Within r2SCAN meta-GGA, orthorhombic Co3ReP2 [Pmn2_1] is found to have a conventional cell volume of 135.0 Å³ and a number of atoms in the cell of 12.

MgB4O7 [Pmn21] was studied in r2SCAN meta-GGA, where its volume of the conventional unit cell (24 atoms) equals 193.9 Å³ and its volume per atom equals 8.080 Å³.

Within r2SCAN+rVV10, AgCd2AlSe2S2 [Cm] is found to have a unit-cell volume of 391.8 Å³, a number of formula units Z of 2 and a volume per atom of 24.49 Å³.

Within revPBE+D3, trigonal ZnMgO2 [P3m1] is found to have a cell volume V of 49.19 Å³, a number of formula units Z of 1 and a volume per atom of 12.30 Å³.